Ba₂KP₅O₁₅ (Pc, No. 7) | r2SCAN | maximum longitudinal piezoelectric stress coefficient 0.32 C m⁻² | absolute value of the hydrostatic piezoelectric charge coefficient 2.9 pC/N | maximum effective transverse piezoelectric coefficient e_31,f 0.36 C m⁻²
La₃VO₈H₃ (P2₁/m, No. 11) | r2SCAN+U | total magnetic moment per atom 0.07 μ_B/atom
Cd4Zn2Se5Te (P3m1), P substituting for Se (site 2 of 5), 1 in 15 | HSE06 | substitutional energy 2.37 eV
lanthanum palladium zinc silicide LaPdZnSi₂ (I4̄m2, No. 119) | r2SCAN | magnitude of the Pd quadrupole coupling constant 69.4 MHz | position of the highest-frequency peak in the palladium NQR spectrum 20.8 MHz | electric field gradient V_zz at Zn -2.27 ×10²¹ V/m² | η_Q(Zn) 0.00 | magnitude of the Zn quadrupole coupling constant 6.69 MHz | position of the highest-frequency peak in the zinc NQR spectrum 2.01 MHz
CsEuW2O8 (C2/c) | r2SCAN | electron effective mass m_n* (density of states) 12 m_e | conduction-band effective DOS at 300 K 1.1e+21 cm^-3 | E(next same-spin CB) − E(lowest CB) 0.01 eV | hole mass 4.6 m_e | m*_DOS,h 3.7 m_e | effective density of states in the valence band at 300 K 1.8e+20 cm^-3
RbN₃ (001)/Si (100) junction | r2SCAN+rVV10 | shortest interatomic distance across the interface 1.76 Å | interfacial dipole energy -0.720 eV
cobalt palladium tantalum selenide Co₂PdTa₄Se₁₂ (C2/m, No. 12) | r2SCAN+rVV10 | sliding energy barrier 3.58 meV/Å^2 | energy barrier for interlayer sliding at the more resistant gap if two exist 3.58 meV/Å^2
IrBi2 (Pnnm) | r2SCAN+rVV10 | electric field gradient V_zz at Bi -34.6 ×10²¹ V/m² | η_Q(Bi) 0.06 | magnitude of the Bi quadrupole coupling constant 353 MHz | position of the highest-frequency peak in the bismuth NQR spectrum 58.9 MHz
Al-Co-Pd-Pt compound Al₅CoPd₃Pt (Pmm2, No. 25) | r2SCAN | atomic volume 13.7 Å^3/atom
Mg-Cu-In compound MgCu₄In (F4̄3m, No. 216), (100)-oriented surface, top layer a half layer of Mg, then 2 Cu | r2SCAN | surface energy per unit area 1.31 J/m^2
AgGeF₅ (C2/c, No. 15), n-type conduction | r2SCAN + spin-orbit coupling | Seebeck coefficient at 900 K and a carrier concentration of 1e+18 cm⁻³ -560 uV/K | Seebeck coefficient at 900 K and a carrier concentration of 1e+19 cm⁻³ -363 uV/K | Seebeck coefficient at 900 K and a carrier concentration of 1e+20 cm⁻³ -177 uV/K
Sr-Mg-Sn compound Sr₂MgSn (Fm3̄m, No. 225) | r2SCAN | Fermi-level density of states 0.28 per eV per atom